Within HSE06 hybrid DFT, the (001) surface plane of Ir-Ga compound IrGa3 (P42/mnm, No. 136) (terminated by a half-occupied layer of Ga, with IrGa beneath, from the bulk band edges) is found to have a surface electron affinity (EA) of 3.77 eV.